DFT results

* RuSr<sub>2</sub>H<sub>4</sub> [I4/mmm]: r2SCAN magnetic moment 0.00 μB per formula unit
* In<sub>8</sub>Te<sub>12</sub>S<sub>3</sub> [C2/c]: r2SCAN+rVV10 total magnetic moment per formula unit 0.00 μB
* ZrTi<sub>2</sub>MnO<sub>6</sub> [R3]: PBEsol (remark: doubtful; another spin order may be lower) total spin moment per formula unit 3.00 μB
* Hf<sub>5</sub>Y<sub>4</sub>N<sub>10</sub> [P2/m]: r2SCAN net moment per formula unit 0.00 μB
* NbZrSi<sub>2</sub> [Amm2]: r2SCAN magnetic moment 0.00 μB per formula unit
* Zr<sub>2</sub>MnIn<sub>2</sub>S<sub>6</sub> [C2/m]: PBEsol (remark: other calculations of this phase find no net moment) net moment 4.94 μB/formula unit
* CdP2 [Pna21]: r2SCAN+rVV10 net magnetic moment 0.00 μB/formula unit
* CoMg<sub>4</sub> [C2/c]: PBEsol (remark: another spin order may be lower) magnetic moment 0.89 μB per formula unit
* TaMnIrRh [Pmmm]: PBEsol (remark: another spin order may be lower) net moment 1.98 μB/formula unit
* W<sub>8</sub>TaGaSe<sub>3</sub>S<sub>15</sub> [P3m1]: r2SCAN+rVV10 total magnetic moment 0.00 μB per formula unit
* Ga<sub>2</sub>MgSiN<sub>4</sub> [R-3]: r2SCAN total magnetic moment 0.00 μB per formula unit
* MnCoB2 [Pmc21]: r2SCAN magnetic moment 2.31 μB/formula unit